DFT results

PET-OMat-S (machine-learned potential) predicts that tetragonal LaAu4 (space group I4/mmm, #139) has a formation energy from the elements of -0.60 eV per atom.